DFT results

Task: estimate the DFT (r2SCAN) result for PtRuW₂ (#25).
Answer: cell volume V 59.81 Å³ and number of atoms in the cell 4